Computed values

tetragonal Ba2In3Ga5 in P-4m2 by r²SCAN => wavelength (dip in reflectance) 620 nm, reflectance (dip in reflectance) 58 %
hexagonal MgCu2Sn in P63/mmc, (11-21) surface by r²SCAN => work function 4.09 eV
orthorhombic RuIrO4 in Cmmm by r²SCAN => rms displacement at 298 K (Ru, a) 0.045 Å, rms displacement at 298 K (Ru, b) 0.052 Å, rms displacement at 298 K (Ru, c) 0.042 Å, rms displacement at 298 K (Ir, a) 0.046 Å, rms displacement at 298 K (Ir, b) 0.047 Å, rms displacement at 298 K (Ir, c) 0.039 Å
orthorhombic Cs2P2SO5 in Imm2 by HSE06 => volume 25.2 Å³/atom